Simulation summary

Hf4Ni3 (P6/mmm) | BEEF-vdW | conventional cell volume (Z = 1): 117.1 Å³
Al3PBiSb (P3m1) | N12 | conventional cell volume (12 atoms): 316.1 Å³ | volume per atom: 26.34 Å³
Mg2Hf2SbAs (Cmcm) | hybrid DFT (HSE06) | conventional cell volume: 519.2 Å³ | number of atoms in the cell: 24
GaHf6N3 (P21/m) | DFT (r2SCAN) | conventional cell volume: 305.8 Å³ | number of formula units Z: 2 | volume per atom: 15.29 Å³
HfTiNb2Se2Te6 (P1) | rVV10 | conventional cell volume: 330.1 Å³ | number of formula units Z: 1
Au2NiIn (I4/mmm) | SevenNet-l3i5 (machine-learned potential) | conventional cell volume (Z = 2): 138.3 Å³
HfVW2 (Cmmm) | DFT-PBEsol | conventional cell volume (Z = 2): 128.1 Å³
MgCd2ZnS4 (Pm) | DFT (r2SCAN) | conventional cell volume: 185.7 Å³ | number of formula units Z: 1
LaAl2PBr6 (P2/c) | r2SCAN+rVV10 | conventional cell volume (Z = 4): 1302 Å³
CsZnSb (P-6m2) | DFT-PBEsol | conventional cell volume: 104.5 Å³ | number of atoms in the cell: 3
ZnHgTe2 (P-4m2) | Stillinger-Weber (force field) | conventional cell volume: 123.7 Å³ | number of formula units Z: 1
Y4BCl6 (Pbam) | r2SCAN+rVV10 | conventional cell volume: 616.7 Å³ | number of formula units Z: 2